Calculated properties

Compound, Space group, Case, Functional, Result
Zr₃FeRu₂, P4/mmm, -, r2SCAN meta-GGA, plasma frequency 3.57 eV; rms Fermi velocity 4.72 ×10⁵ m/s; resistivity times mean free path 20.6 ×10⁻¹⁶ Ω m²; lowest plasma frequency 2.80 eV; highest plasma frequency 3.91 eV; resistivity times mean free path along best axis 17.0 ×10⁻¹⁶ Ω m²
Sr₂PdCu₄Ge₃, P-4m2, -, r2SCAN meta-GGA, interband ε2 (3 eV) 7.9; interband ε2 (5 eV) 6.3
Au₃Ga₂Bi₂, C2/m, -, r2SCAN meta-GGA, elastic constant (C46) -3.2 GPa
BaSr5SSe3Te2, Cm, -2.4% uniaxial strain along [100], SevenNet-0 (machine-learned potential), lowest optical phonon at the zone centre (negative if imaginary) 40.08 cm⁻¹